Simulation summary

r²SCAN+rVV10 run on BaMgHgBi2 (P3m1) finished: E_hull = 63 meV/atom, cohesive energy per atom = 2.57 eV per atom, density of states at the Fermi energy = 0.05 per eV per atom, unrenormalised electronic heat capacity coefficient = 0.55 mJ/(mol K²), crystal density = 7.65 g/cm^3, heat of formation with spin-orbit effects included = -0.595 eV per atom
r²SCAN+rVV10 run on K5BaI6 (C2/m) finished: E_hull = 58 meV/atom, cohesive energy per atom = 2.91 eV per atom, density of states at the Fermi energy = 0.44 per eV per atom, unrenormalised electronic heat capacity coefficient = 12.5 mJ/(mol K²), crystal density = 3.53 g/cm^3, heat of formation with spin-orbit effects included = -1.601 eV per atom
r2SCAN run on ScHfPd2Al4 (Amm2) finished: E_hull = 25 meV/atom, cohesive energy per atom = 4.88 eV per atom, density of states at the Fermi energy = 0.21 per eV per atom, unrenormalised electronic heat capacity coefficient = 4.00 mJ/(mol K²), crystal density = 6.67 g/cm^3, heat of formation with spin-orbit effects included = -0.761 eV per atom
r2SCAN run on Hf2ZrAu (P4/mmm) finished: E_hull = 62 meV/atom, cohesive energy per atom = 5.75 eV per atom, density of states at the Fermi energy = 0.71 per eV per atom, unrenormalised electronic heat capacity coefficient = 6.68 mJ/(mol K²), crystal density = 12.76 g/cm^3, heat of formation with spin-orbit effects included = -0.309 eV per atom
r2SCAN run on Sc4PtCu2Al (R-3m) finished: E_hull = 25 meV/atom, cohesive energy per atom = 4.77 eV per atom, density of states at the Fermi energy = 0.71 per eV per atom, unrenormalised electronic heat capacity coefficient = 13.36 mJ/(mol K²), crystal density = 6.17 g/cm^3, heat of formation with spin-orbit effects included = -0.618 eV per atom
r2SCAN run on Ca2NiIrN2 (P42/mnm) finished: E_hull = 0.0 meV/atom, cohesive energy per atom = 5.03 eV per atom, density of states at the Fermi energy = 0.38 per eV per atom, unrenormalised electronic heat capacity coefficient = 5.40 mJ/(mol K²), crystal density = 6.37 g/cm^3, heat of formation with spin-orbit effects included = -0.775 eV per atom
r2SCAN run on Y2RhIr3Si4 (P-4m2) finished: E_hull = 30 meV/atom, cohesive energy per atom = 6.53 eV per atom, density of states at the Fermi energy = 0.46 per eV per atom, unrenormalised electronic heat capacity coefficient = 10.9 mJ/(mol K²), crystal density = 9.73 g/cm^3, heat of formation with spin-orbit effects included = -1.146 eV per atom
r2SCAN run on CaY2Cu2AgIn3 (Amm2) finished: E_hull = 50 meV/atom, cohesive energy per atom = 3.57 eV per atom, density of states at the Fermi energy = 0.54 per eV per atom, unrenormalised electronic heat capacity coefficient = 11.52 mJ/(mol K²), crystal density = 6.68 g/cm^3
r2SCAN run on Ca2Pt3Al9 (C2/c) finished: E_hull = 0.0 meV/atom, cohesive energy per atom = 4.69 eV per atom, density of states at the Fermi energy = 0.16 per eV per atom, unrenormalised electronic heat capacity coefficient = 5.2 mJ/(mol K²), crystal density = 6.36 g/cm^3, heat of formation with spin-orbit effects included = -0.864 eV per atom
r2SCAN run on Sc6PtSb2 (P-62m) finished: E_hull = 20 meV/atom, cohesive energy per atom = 4.81 eV per atom, density of states at the Fermi energy = 0.68 per eV per atom, unrenormalised electronic heat capacity coefficient = 14.49 mJ/(mol K²), crystal density = 5.79 g/cm^3, heat of formation with spin-orbit effects included = -0.929 eV per atom
r2SCAN run on Ag2Au6Sb (Cmmm) finished: E_hull = 107 meV/atom, cohesive energy per atom = 3.16 eV per atom, density of states at the Fermi energy = 0.30 per eV per atom, unrenormalised electronic heat capacity coefficient = 6.30 mJ/(mol K²), crystal density = 14.89 g/cm^3, heat of formation with spin-orbit effects included = 0.054 eV per atom
r2SCAN run on Y3ScGa2 (Ibam) finished: E_hull = 64 meV/atom, cohesive energy per atom = 4.17 eV per atom, density of states at the Fermi energy = 0.51 per eV per atom, unrenormalised electronic heat capacity coefficient = 7.20 mJ/(mol K²), crystal density = 4.91 g/cm^3